First-principles data

| Compound | Symmetry | Case | Theory | Largest lasting moment of a d shell in the paramagnet [μB] | Largest instantaneous moment of a d shell [μB] | Mass enhancement of the quasiparticles |
|---|---|---|---|---|---|---|
| HfNb₂N | P4/nmm | - | PBEsol+DMFT | 0.176 | 1.739 | 1.104 |
| SrTiSb | I4/mmm | -0.5% (110) biaxial strain | PBEsol+DMFT | 0.908 | 1.865 | 1.874 |